CdCaSrAsSb (space group Cmc2₁, orthorhombic), uniaxial [100] strain of -1% / r2SCAN / cell volume per atom 29.5 Å^3/atom
C₁₄H₁₄CoN₈O₂ (space group P2₁/c, monoclinic) / r²SCAN+rVV10 / shear modulus 8.2 GPa / modulus of elasticity in tension 21.0 GPa / Poisson's ratio (μ) 0.28 / mass per unit volume 1.72 g/cc / B 14.3 GPa / universal elastic anisotropy (A_U) 3.0